- monoclinic C16H10O5 in Pc: r2SCAN+rVV10 conventional cell volume (Z = 2) 597.1 Å³
- monoclinic In2(NO2)Cl5 in C2: rev-vdW-DF2 conventional cell volume 486.0 Å³, number of formula units Z 2
- hexagonal WTiS2Te2 in P-6m2: PBE+D3(BJ) conventional cell volume (6 atoms) 124.5 Å³
- trigonal rhodium zirconium sulfide Rh2ZrS5 in P3: r2SCAN+rVV10 conventional cell volume 1342 Å³, number of formula units Z 9, volume per atom 18.64 Å³
- tetragonal Pd5CuSn4 intermetallic in P4/mmm: DFT (PBEsol) conventional cell volume 169.7 Å³, number of atoms in the cell 10
- hexagonal Zr4SiC2Sb in P-6m2: DFT (r2SCAN) conventional cell volume 136.6 Å³, number of atoms in the cell 8, volume per atom 17.08 Å³
- tetragonal KGa3 intermetallic in I-4m2: DFT (r2SCAN) conventional cell volume (24 atoms) 571.7 Å³, volume per atom 23.82 Å³
- trigonal zirconium molybdenum carbide Zr4Mo2C3 in P3m1: PET-OMat-S (machine-learned potential) conventional cell volume 138.6 Å³, number of formula units Z 1
- orthorhombic SiO2 in Ima2: MACE-MPA-0 (machine-learned potential) conventional cell volume 445.9 Å³, number of formula units Z 8
- Mn3ZnC in Pm-3m: hybrid DFT (HSE06) conventional cell volume 67.26 Å³, number of atoms in the cell 5
- hexagonal europium germanide EuGe3 in P6_3/mmc: DFT (r2SCAN) conventional cell volume 173.9 Å³, number of atoms in the cell 8
- PbZnSe2 in P3m1: DFT-LDA conventional cell volume (Z = 3) 273.4 Å³, volume per atom 22.78 Å³
- cubic LiRh2Ga intermetallic in Fm-3m: PET-OMat-S (machine-learned potential) conventional cell volume 211.1 Å³, number of formula units Z 4, volume per atom 13.20 Å³
- V4InC2As in P-6m2: HSE12s conventional cell volume 97.04 Å³, number of formula units Z 1
- Na3GdO3 in Pm-3m: DFT (r2SCAN) conventional cell volume (7 atoms) 103.8 Å³, volume per atom 14.83 Å³
- InSbNAs in P3m1: r2SCAN+rVV10 conventional cell volume (4 atoms) 89.53 Å³
- AuCu3-type USn3: DFT (r2SCAN) (remark: not the ground state; doubtful) conventional cell volume (Z = 1) 102.4 Å³
- trigonal chromium tantalum tungsten nitride Cr2TaWN4 in P3: DFT (PBEsol) conventional cell volume 264.1 Å³, number of atoms in the cell 24, volume per atom 11.00 Å³
- LiVF6 in C2/m: DFT (r2SCAN) conventional cell volume (16 atoms) 202.4 Å³
- tetragonal strontium lead selenide Sr4PbSe5 in I4/m: DFT (r2SCAN) conventional cell volume (Z = 2) 612.5 Å³
- V4NiGa in Cmmm: DFT (r2SCAN) conventional cell volume 153.5 Å³, number of formula units Z 2
- HfZrSi2O8 in Pm: SevenNet-0 (machine-learned potential) conventional cell volume 132.6 Å³, number of formula units Z 1
- WV3O8 in Immm: DFT (PBEsol) conventional cell volume (24 atoms) 243.4 Å³
- hexagonal LaMgAg2 intermetallic in P6_3/mmc: DFT (r2SCAN) conventional cell volume (Z = 2) 192.8 Å³
- monoclinic EuRuGeSi in P2_1/m: DFT (r2SCAN) conventional cell volume 152.6 Å³, number of atoms in the cell 8
- tetragonal AuAg2Sn2 intermetallic in I4mm: DFT (r2SCAN) conventional cell volume (10 atoms) 214.5 Å³
- trigonal ordered ZnS0.5Se0.5 in P3m1: DFT (PBEsol) conventional cell volume 166.5 Å³, number of atoms in the cell 8
- BaCaZr2O6 in Amm2: DFT (PBE) conventional cell volume (20 atoms) 296.2 Å³
- monoclinic Mn6BP in C2: DFT (PBE) conventional cell volume (32 atoms) 331.2 Å³
- MgNi6P4 in P-6m2: DFT (r2SCAN) conventional cell volume (11 atoms) 129.5 Å³
- Rb2TeF6 in I4/m: DFT (r2SCAN) conventional cell volume 373.1 Å³, number of formula units Z 2
- orthorhombic MoAu intermetallic in Cmme: PET-OMAD-S (machine-learned potential) conventional cell volume (Z = 4) 128.8 Å³, volume per atom 16.09 Å³